{"compound": "LaCuOS", "space_group": "P4/nmm", "system": "F on O's site, in the growth that favours it most", "method": "r²SCAN with HSE06 band edges", "formation energy ΔE_f with the Fermi level at the center of the bandgap [eV]": 0.70}
{"compound": "antifluorite Na2Se", "system": "missing Se atom (VSe), optimal growth conditions for forming the defect", "method": "r²SCAN+rVV10 with HSE06 band edges", "remark": "further charges may be stable", "formation energy ΔE_f with the Fermi level at the center of the bandgap [eV]": -0.03}
{"compound": "Ca2Sb2S5", "space_group": "P2_1/c", "system": "F substituting for S (FS), Wyckoff position 4e (0.5, 0.01, 0.65), at the chemical potential limit most favorable to the defect", "method": "r²SCAN+rVV10 with HSE06 band edges", "formation energy ΔE_f with the Fermi level at the center of the bandgap [eV]": 1.47}
{"compound": "Ba2Sr3As4", "space_group": "P2_1/c", "system": "Te substituting for As (TeAs), Wyckoff position 4e (0.4, 0.53, 0.68), at the chemical potential limit most favorable to the defect", "method": "r²SCAN+rVV10 with HSE06 band edges", "remark": "further charges may be stable", "formation energy ΔE_f with the Fermi level at the center of the bandgap [eV]": 0.36}
{"compound": "Pb2ZrTiO6", "space_group": "R3m", "system": "Ru substituting for Ti (RuTi), optimal growth conditions for forming the defect", "method": "r²SCAN with HSE06 band edges", "formation energy ΔE_f with the Fermi level at the center of the bandgap [eV]": 0.49}
{"compound": "AlF3", "space_group": "P4/nmm", "system": "Al self-interstitial (Al(i)), optimal growth conditions for forming the defect", "method": "r²SCAN with HSE06 band edges", "formation energy ΔE_f with the Fermi level at the center of the bandgap [eV]": 1.98}